Simulation summary

## Tl2CdF4 (space group I4/mmm)
the Bethe-Salpeter equation (on r²SCAN's bands) results
S_1 exciton binding energy (BSE): 0.750 eV

## ILaSe (space group #166)
the Bethe-Salpeter equation (on r²SCAN's bands) results
S_1 exciton binding energy (BSE): 0.582 eV
splitting between the lowest singlet and the lowest bright exciton: 94 meV
E(first non-dark singlet) − E(S_1): 62 meV
total oscillator strength density of the lowest-lying bright exciton: 1.74 per nm³
lowest bright exciton oscillator strength for optimally polarised light: 2.6 per nm³
E(S_1) − E(T_1): 54.0 meV

## Na2AsS2Cl (space group Pc)
the Bethe-Salpeter equation (on r²SCAN's bands) results
S_1 exciton binding energy (BSE): 0.459 eV
splitting between the lowest singlet and the lowest bright exciton: 0.000 meV
total oscillator strength density of the lowest-lying bright exciton: 0.32 per nm³
lowest bright exciton oscillator strength for optimally polarised light: 1.0 per nm³
E(S_1) − E(T_1): 198.7 meV

## CrO3 (space group #63)
the Bethe-Salpeter equation (on r²SCAN's bands) results
S_1 exciton binding energy (BSE): 1.279 eV
splitting between the lowest singlet and the lowest bright exciton: 531 meV
total oscillator strength density of the lowest-lying bright exciton: 2.56 per nm³
E(S_1) − E(T_1): 457.0 meV

## rock-salt CaS (space group Fm-3m), gap: G0W0
the Bethe-Salpeter equation (on r²SCAN's bands) results
S_1 exciton binding energy (BSE): 0.326 eV
splitting between the lowest singlet and the lowest bright exciton: 26 meV
total oscillator strength density of the lowest-lying bright exciton: 5.94 per nm³
lowest bright exciton oscillator strength for optimally polarised light: 5.9 per nm³
E(S_1) − E(T_1): 74.7 meV

## LuNa3O5Ti (space group #5)
the Bethe-Salpeter equation (on r²SCAN's bands) results
S_1 exciton binding energy (BSE): 1.332 eV
splitting between the lowest singlet and the lowest bright exciton: 313 meV
E(first non-dark singlet) − E(S_1): 120 meV
total oscillator strength density of the lowest-lying bright exciton: 0.13 per nm³
lowest bright exciton oscillator strength for optimally polarised light: 0.4 per nm³
E(S_1) − E(T_1): 121.3 meV

## Ca2FN (space group #141)
the Bethe-Salpeter equation (on r²SCAN's bands) results
S_1 exciton binding energy (BSE): 0.372 eV

## B21CdN21 (space group #174), gap: G0W0
the Bethe-Salpeter equation (on r²SCAN's bands) results
S_1 exciton binding energy (BSE): 1.275 eV
total oscillator strength density of the lowest-lying bright exciton: 1.93 per nm³
lowest bright exciton oscillator strength for optimally polarised light: 2.9 per nm³
E(S_1) − E(T_1): 1652.6 meV

## SbOCl (space group C2/m)
the Bethe-Salpeter equation (on r²SCAN's bands) results
S_1 exciton binding energy (BSE): 0.446 eV
splitting between the lowest singlet and the lowest bright exciton: 0.000 meV
total oscillator strength density of the lowest-lying bright exciton: 1.72 per nm³
lowest bright exciton oscillator strength for optimally polarised light: 5.2 per nm³
E(S_1) − E(T_1): 584.7 meV

## ordered Ga0.5Al0.5Cl2 (space group #88)
the Bethe-Salpeter equation (on r²SCAN's bands) results
S_1 exciton binding energy (BSE): 0.933 eV
splitting between the lowest singlet and the lowest bright exciton: 33 meV
E(first non-dark singlet) − E(S_1): 33 meV
total oscillator strength density of the lowest-lying bright exciton: 4.95 per nm³
lowest bright exciton oscillator strength for optimally polarised light: 14.8 per nm³
E(S_1) − E(T_1): 1272.7 meV

## P2TeO7 (space group Cc), gap: HSE06
the Bethe-Salpeter equation (on r²SCAN's bands) results
S_1 exciton binding energy (BSE): 1.033 eV
splitting between the lowest singlet and the lowest bright exciton: 0.000 meV
total oscillator strength density of the lowest-lying bright exciton: 0.43 per nm³
lowest bright exciton oscillator strength for optimally polarised light: 1.3 per nm³
E(S_1) − E(T_1): 1024.4 meV

## Hg2AlF5·2H2O (space group #108)
the Bethe-Salpeter equation (on r²SCAN's bands) results
S_1 exciton binding energy (BSE): 0.851 eV
splitting between the lowest singlet and the lowest bright exciton: 0.000 meV
E(first non-dark singlet) − E(S_1): 0.000 meV
total oscillator strength density of the lowest-lying bright exciton: 1.04 per nm³
lowest bright exciton oscillator strength for optimally polarised light: 1.6 per nm³
E(S_1) − E(T_1): 879.8 meV

## ordered Cs0.8Rb0.2Br (space group #166), gap: HSE06
the Bethe-Salpeter equation (on r²SCAN's bands) results
S_1 exciton binding energy (BSE): 0.623 eV
splitting between the lowest singlet and the lowest bright exciton: 0.000 meV
total oscillator strength density of the lowest-lying bright exciton: 3.15 per nm³
lowest bright exciton oscillator strength for optimally polarised light: 9.5 per nm³
E(S_1) − E(T_1): 151.7 meV

## BN (space group P-6m2)
the Bethe-Salpeter equation (on r²SCAN's bands) results
S_1 exciton binding energy (BSE): 0.842 eV
splitting between the lowest singlet and the lowest bright exciton: 0.000 meV
E(S_1) − E(T_1): 102.2 meV
expt.: BN (hBN, P63/mmc): exciton binding energy = 149 meV, or 0.149 eV (single crystal, optical absorption and cathodoluminescence)

## Cl6SrTi (space group #1), gap: HSE06
the Bethe-Salpeter equation (on r²SCAN's bands) results
S_1 exciton binding energy (BSE): 1.626 eV
splitting between the lowest singlet and the lowest bright exciton: 385 meV
total oscillator strength density of the lowest-lying bright exciton: 0.13 per nm³
lowest bright exciton oscillator strength for optimally polarised light: 0.4 per nm³
E(S_1) − E(T_1): 187.9 meV

## B2CLiN (space group #51)
the Bethe-Salpeter equation (on r²SCAN's bands) results
S_1 exciton binding energy (BSE): 0.136 eV
E(first non-dark singlet) − E(S_1): 136 meV
E(S_1) − E(T_1): 27.4 meV